DFT results

Y5CuGa4 (space group P4/mmm)
functional: r2SCAN
heat of formation: -0.56 eV atom⁻¹

Sc₃Ag₂Al (space group Cmmm, no. 65)
functional: r2SCAN
heat of formation: -0.34 eV atom⁻¹

ordered PbS₀.₂₅Se₀.₅Te₀.₂₅ (space group P2/m, no. 10)
functional: LDA
heat of formation: -0.50 eV atom⁻¹

YCuSnSe₃ (space group P2₁/m, no. 11)
functional: r2SCAN
heat of formation: -1.09 eV atom⁻¹

SmYS₂ (space group R3̄m, no. 166)
functional: r2SCAN
heat of formation: -2.29 eV atom⁻¹

AlBNP (space group C2/m, no. 12)
functional: r2SCAN+rVV10
heat of formation: -0.76 eV atom⁻¹

tetragonal LaC₂
functional: r2SCAN0
heat of formation: -0.33 eV atom⁻¹
lab value: formation enthalpy = -17 kcal/mol, or -0.246 eV/atom (298 K)

Ta₂PtBe₂ (space group P4/mbm, no. 127)
functional: r2SCAN
heat of formation: -0.57 eV atom⁻¹

PbFe₁₂O₁₉ (space group P6₃/mmc, no. 194)
functional: r2SCAN+U, corrected for spin-orbit coupling
heat of formation: -1.65 eV atom⁻¹

TaZrVN₃ (space group P6̄, no. 174)
functional: r2SCAN+SOC
heat of formation: -1.28 eV atom⁻¹

BaLaNO (space group R3m, no. 160)
functional: r2SCAN
heat of formation: -2.16 eV atom⁻¹

Cs4RhO4 (space group I4/m)
functional: SCAN+rVV10
remark: not the ground state; doubtful: it includes the strain energy of another functional's geometry
heat of formation: -1.37 eV atom⁻¹

LiBa₄NiW₂O₁₂ (space group C2/m, no. 12)
functional: r2SCAN+U
heat of formation: -2.63 eV atom⁻¹

CaMgGeO₄ olivine
functional: r2SCAN
heat of formation: -2.69 eV atom⁻¹

Y4Zr3O12 (space group P-1)
functional: r2SCAN
heat of formation: -3.84 eV atom⁻¹

BiZnO₃ (space group R3, no. 146)
functional: r2SCAN
heat of formation: -1.20 eV atom⁻¹

ThB (space group Pnma, no. 62), no spin
functional: r2SCAN
heat of formation: -0.31 eV atom⁻¹

Ti₃RhGa₂ (space group P4/mmm, no. 123)
functional: r2SCAN
heat of formation: -0.59 eV atom⁻¹

K₂CeU₂Se₆ (space group C2/m, no. 12)
functional: r2SCAN+rVV10
heat of formation: -1.74 eV atom⁻¹

PbIn₂S₄ (space group Pnma, no. 62)
functional: r2SCAN
heat of formation: -0.75 eV atom⁻¹

NbV2Al4 (space group I4/mmm)
functional: r2SCAN
heat of formation: -0.37 eV atom⁻¹

AgInTe2 (space group P3m1)
functional: PBEsol
heat of formation: -0.16 eV atom⁻¹
lab value: AgInTe2 (I-42d): formation enthalpy = -123 kJ/mol, or -0.3187 eV/atom

Ti₂Mg₅ (space group R3̄m, no. 166)
functional: MACE-MPA-0 (machine-learned potential)
heat of formation: 0.05 eV atom⁻¹

VMoB₃ (space group Amm2, no. 38), 1 + 1 superlattice
functional: r2SCAN+SOC
remark: doubtful: it includes the strain energy of another functional's geometry
heat of formation: -0.63 eV atom⁻¹